First-principles data

Within PBEsol, Al3FeCo2Ni2 [I4mm] is found to have a volume of the conventional unit cell (16 atoms) of 182.8 Å³.
cubic TaRuCu4 intermetallic [F-43m] was studied in MS-B86bl, where its conventional cell volume equals 299.4 Å³, its number of formula units Z equals 4 and its volume per atom equals 12.47 Å³.
V2N [I41/amd] was studied in PBEsol, where its volume of the unit cell (12 atoms) equals 125.3 Å³.
Within r2SCAN+rVV10, triclinic CsSnS3 (cesium tin sulfide) [P-1] is found to have a unit cell volume of 301.6 Å³ and a number of formula units Z of 2.
Within PBE, monoclinic Cu2GaAlO4 (copper gallium aluminum oxide) [C2/m] is found to have a cell volume of 173.7 Å³, a number of formula units Z of 2 and a volume per atom of 10.85 Å³.
tetragonal Ba2CaOsO6 (barium calcium osmium oxide) [I4/m] was studied in SCAN+rVV10 (remark: not the ground state), where its volume of the unit cell equals 290.2 Å³ and its number of atoms in the cell equals 20.
Within PBEsol, vacancy-ordered double perovskite Rb2SnCl6 [Fm-3m] is found to have a volume of the unit cell of 1021 Å³, a number of formula units Z of 4 and a volume per atom of 28.35 Å³.
Within r2SCAN+D3(BJ), rhombohedral BeHg2Zn2Te5 (beryllium mercury zinc telluride) [R3m] is found to have a conventional cell volume (hexagonal axes) of 884.1 Å³ and a number of atoms in the cell of 30.
BAl3N3P [Amm2] was studied in r2SCAN+rVV10, where its volume of the conventional unit cell (16 atoms) equals 176.9 Å³.
Within r2SCAN+rVV10, monoclinic Bi11Sb (bismuth antimonide) [Cm] is found to have a unit cell volume of 842.9 Å³ and a number of formula units Z of 2.
rosiaite-type strontium metaantimonate was studied in HSE06, where its volume of the unit cell (9 atoms) equals 130.7 Å³.
Sc5As4S [Immm] was studied in r2SCAN, where its unit cell volume (Z = 2) equals 399.4 Å³.
Within r2SCAN+U, Cs2BaNp2O7 [I4/mmm] is found to have a unit cell volume (Z = 2) of 457.2 Å³.
Within PBE, Ba2V4Te3O18 [C2/c] (remark: it relaxed far from the starting structure) is found to have a conventional cell volume of 1757 Å³ and a number of formula units Z of 4.
Within HSE06, monoclinic CsRbLu2O4 (cesium rubidium lutetium oxide) [P2/c] is found to have a cell volume V of 273.4 Å³ and a number of atoms in the cell of 16.
Within LDA, cubic manganese [Fm-3m] is found to have a unit cell volume of 40.39 Å³ and a number of atoms in the cell of 4.